Simulation summary

| crystal | space group | functional | result |
|---|---|---|---|
| CsZnP | P63/mmc | DFT (r2SCAN) | unit cell volume 169.9 Å³; number of formula units Z 2; volume per atom 28.32 Å³ |
| tetragonal KNa4Ca4As4O16F | I4/m | DFT (r2SCAN) | unit cell volume (Z = 2) 804.6 Å³ |
| orthorhombic HgCd2S3 | Imm2 | MACE-MPA-0 (machine-learned potential) | unit cell volume 318.9 Å³; number of atoms in the cell 12 |
| tetragonal ZrGeO4 (zirconium orthogermanate) | I-4m2 | DFT (PBE) | unit cell volume 153.8 Å³; number of formula units Z 2; volume per atom 12.82 Å³ |
| hexagonal ZnBaOPo | P63mc | PET-MAD-S 1.6 (machine-learned potential) | unit cell volume (Z = 2) 212.8 Å³ |
| hexagonal CdSe (cadmium(II) selenide) | P63/mmc | PET-OMat-S (machine-learned potential) | unit cell volume (4 atoms) 96.25 Å³; volume per atom 24.06 Å³ |
| alpha-chromic phosphate | - | r2SCAN+U | unit cell volume (Z = 12) 853.9 Å³; volume per atom 11.86 Å³ |
| hexagonal Al2Cu3Ti | P63/mmc | DFT (PBEsol) | unit cell volume (Z = 2) 160.2 Å³ |
| cubic InZnPtMg | F-43m | DFT (r2SCAN) | unit cell volume (Z = 4) 273.2 Å³; volume per atom 17.07 Å³ |
| orthorhombic SnPd5 | Pmmn | OFR2 | unit cell volume 184.1 Å³; number of atoms in the cell 12 |
| rhombohedral AlZn | R-3m | DFT (r2SCAN) | unit cell volume (hexagonal axes, Z = 12) 362.2 Å³; volume per atom 15.09 Å³ |
| γ-titanium monoaluminide | - | DFT (r2SCAN) | unit cell volume (2 atoms) 32.12 Å³ |
| orthorhombic TeO2 (tellurium(IV) oxide) | Pmc21 | r2SCAN+D3(BJ) | unit cell volume (12 atoms) 183.8 Å³ |
| tetragonal GaB4As5 | I-4 | r2SCAN+rVV10 | unit cell volume 302.4 Å³; number of formula units Z 2 |
| rhombohedral Lu2O3 (lutetium(III) oxide) | R-3c | MACE-MPA-0+D3(BJ) (machine-learned potential) | unit cell volume (hexagonal axes, Z = 6) 400.2 Å³; volume per atom 13.34 Å³ |
| ZrTa3Si2 | Fmm2 | DFT (r2SCAN) | unit cell volume (Z = 4) 401.7 Å³ |